## L12 LaTl3 (space group Pm-3m)
PET-OMAD-S (machine-learned potential) results
lowest zone-centre optic mode frequency (negative when imaginary): 55.32 cm^-1
average linear thermal expansion coefficient at 300 K: 24.70 ppm/K
mode-averaged Grüneisen parameter at T = 300 K: 2.382
molar heat capacity at constant pressure and 300 K: 104.08 J/(mol K)
entropy (298.15 K): 224.04 J/(mol K)